DFT results

r2SCAN predicts that LiLaC2O6 (space group C2/c) (at T = 600 K) has an isochoric heat capacity of 3.01 MJ/(m³ K).
r2SCAN predicts that Pr2Ti2O5S2 (space group I4/mmm) (at 300 K) has an isochoric heat capacity of 2.14 MJ/(m³ K) and a cubic forces at classical thermal displacements percent of harmonic of 15.
r2SCAN predicts that CaMg2P2O8 (space group P-3) (at T = 300 K) has an isochoric heat capacity of 2.04 MJ/(m³ K).
r2SCAN gives TiSmO3Cl (space group C2/m) (at T = 300 K) an isochoric heat capacity of 2.14 MJ/(m³ K) and a cubic forces at classical thermal displacements percent of harmonic of 15.